Simulation summary

formula & symmetry & system & functional & result \\
\hline
TiNi4Pt & F-43m & - & PBEsol & lowest zone-center optical phonon frequency (negative if imaginary) 100.2 cm^-1 \\
MgP4 & P21/c & at 2.5 GPa & r²SCAN & lowest zone-center optical phonon frequency (negative if imaginary) 136.2 cm^-1; lattice thermal conductivity (κ_xx + κ_yy + κ_zz)/3 at 300 K 10.08 W/m·K; orientation-averaged phonon thermal conductivity at 300 K for isotopically pure material 10.19 W/m·K \\
SrSnSeO6 & P312 & using the SrSnTeO6 cell parameters & r²SCAN & lowest zone-center optical phonon frequency (negative if imaginary) 111.2 cm^-1; mean electronic dielectric constant ε_∞ 3.429; static refractive index n(0) averaged over directions 1.852; double refraction (n_e − n_o) -0.223 \\
LiMg2La & Fm-3m & - & SevenNet-0 (machine-learned potential) & lowest zone-center optical phonon frequency (negative if imaginary) 130.7 cm^-1 \\
α-SnS & - & biaxially strained by -1.5% in the (001) plane & PBEsol & lowest zone-center optical phonon frequency (negative if imaginary) 41.34 cm^-1 \\
Cu2IrAg & P4/mmm & - & HSE03 & lowest zone-center optical phonon frequency (negative if imaginary) 22.92 cm^-1 \\
Ta4GeSn3 & Cm & - & r²SCAN & lowest zone-center optical phonon frequency (negative if imaginary) 45.08 cm^-1 \\
Mg3ZnTe4 & P-43m & - & PBEsol & lowest zone-center optical phonon frequency (negative if imaginary) 50.56 cm^-1; mean electronic dielectric constant ε_∞ 6.340; static refractive index n(0) averaged over directions 2.518; double refraction (n_e − n_o) 0.000 \\